Calculated properties

Crystal	Space group	Functional	Bulk modulus [GPa]
rhombohedral MgIn2O4 (magnesium indate)	R3m	DFT-r2SCAN	147